[GGA-PBEsol] Sc2InAlO6 (Cm): unit cell volume = 229.9 Å³, number of atoms in the cell = 20
[r²SCAN] Au3Ag5 (I-4m2): unit cell volume (Z = 2) = 277.5 Å³